Boltzmann equation in r²SCAN run on LaN3W (#33), temperature: 300 finished: average κ_L at 300 K (BTE, r2SCAN) = 5.11 W/mK, lattice contribution to the thermal conductivity along the least conducting axis at 300 K, calculated by solving the BTE with the r²SCAN functional = 4.62 W/mK, highest-to-lowest directional ratio of lattice thermal conductivity κ_l at 300 K obtained by solving the BTE with r2SCAN force constants = 1.28
Boltzmann equation in r²SCAN run on HoLaO2Te (#107), temperature: 300 finished: average κ_L at 300 K (BTE, r2SCAN) = 5.17 W/mK, κ_lat along the lowest-conductivity axis (T = 300 K, r²SCAN) = 1.99 W/mK, ratio of the largest to the smallest principal lattice thermal conductivity at 300 K calculated with r2SCAN = 3.4, mean relative phonon linewidth at 300 K (r2SCAN) = 1.8 %, off-diagonal fraction κ_OD/κ_L at 300 K (BTE, r2SCAN) = 3 %
Boltzmann equation in r²SCAN+U run on F6NiSr (#148), temperature: 300 finished: average κ_L at 300 K (BTE, r2SCAN) = 2.66 W/mK
Boltzmann equation in r²SCAN run on marcasite-type P2Ru (#58) finished: average κ_L at 300 K (BTE, r2SCAN) = 40.25 W/mK, ratio of the largest to the smallest principal lattice thermal conductivity at 300 K calculated with r2SCAN = 1.0, κ_lat along the lowest-conductivity axis (T = 300 K, r²SCAN) = 39.51 W/mK, average relative linewidth ⟨Γ/ω⟩ at 300 K from the r2SCAN phonon Boltzmann equation = 0.4 %
Boltzmann equation in r²SCAN run on KSbZn (#194), temperature: 300, grain: 50 finished: average κ_L at 300 K (BTE, r2SCAN) = 2.87 W/mK, lattice contribution to the thermal conductivity along the least conducting axis at 300 K, calculated by solving the BTE with the r²SCAN functional = 0.93 W/mK, highest-to-lowest directional ratio of lattice thermal conductivity κ_l at 300 K obtained by solving the BTE with r2SCAN force constants = 4.14, average relative linewidth ⟨Γ/ω⟩ at 300 K from the r2SCAN phonon Boltzmann equation = 2.4 %, off-diagonal fraction κ_OD/κ_L at 300 K (BTE, r2SCAN) = 2 %, r2SCAN κ_ph at 300 K for a crystallite size of 50 nm = 1.7 W/mK
Boltzmann equation in r²SCAN run on Ge2O6Pt (#136), temperature: 300, grain: 20 finished: average κ_L at 300 K (BTE, r2SCAN) = 35.76 W/mK, lattice contribution to the thermal conductivity along the least conducting axis at 300 K, calculated by solving the BTE with the r²SCAN functional = 31.71 W/mK, highest-to-lowest directional ratio of lattice thermal conductivity κ_l at 300 K obtained by solving the BTE with r2SCAN force constants = 1.38, average relative linewidth ⟨Γ/ω⟩ at 300 K from the r2SCAN phonon Boltzmann equation = 0.7 %, off-diagonal fraction κ_OD/κ_L at 300 K (BTE, r2SCAN) = 1 %, r2SCAN κ_ph at 300 K for a crystallite size of 20 nm = 8.7 W/mK
Boltzmann equation in r²SCAN run on Ce2AsON (P3m1) finished: average κ_L at 300 K (BTE, r2SCAN) = 10.71 W/mK
Boltzmann equation in r²SCAN+rVV10 run on SSeSn (#164), temperature: 300 finished: average κ_L at 300 K (BTE, r2SCAN) = 7.94 W/mK, lattice contribution to the thermal conductivity along the least conducting axis at 300 K, calculated by solving the BTE with the r²SCAN functional = 0.80 W/mK, maximum-to-minimum directional phonon thermal conductivity ratio at 300 K from vdW-corrected r²SCAN = 14.3, mean phonon Γ/ω (r2SCAN+vdW, 300 K) = 1.9 %, off-diagonal fraction κ_OD/κ_L at 300 K (BTE, r2SCAN) = 1 %
Boltzmann equation in r²SCAN run on SrTiO3 (Ima2), temperature: 300, grain: 20 finished: average κ_L at 300 K (BTE, r2SCAN) = 5.44 W/mK, r2SCAN κ_ph at 300 K for a crystallite size of 20 nm = 4.8 W/mK [experiment: SrTiO3 (cubic, Pm-3m): thermal conductivity 12.5 W/(m K) (single crystal, 250 K)]
Boltzmann equation in r²SCAN run on NaCaYCdF8 (I-4m2) finished: average κ_L at 300 K (BTE, r2SCAN) = 3.23 W/mK
Boltzmann equation in r²SCAN run on BiDyO2Th (#129), temperature: 300 finished: average κ_L at 300 K (BTE, r2SCAN) = 5.60 W/mK, κ_lat along the lowest-conductivity axis (T = 300 K, r²SCAN) = 2.25 W/mK, ratio of the largest to the smallest principal lattice thermal conductivity at 300 K calculated with r2SCAN = 3.2, mean relative phonon linewidth at 300 K (r2SCAN) = 1.5 %, off-diagonal fraction κ_OD/κ_L at 300 K (BTE, r2SCAN) = 3 %